Simulation summary

Ag10Ge3S11 (P-1) by DFT (r2SCAN) -> E above hull 1 meV atom⁻¹, cohesive energy E$_c$ 3.30 eV/atom, crystal density 5.43 g cm⁻³; vs observed: Ag10Ge3S11 (monoclinic, Cc): density 5.434 g/cm³ (calculated from lattice parameters, X-ray)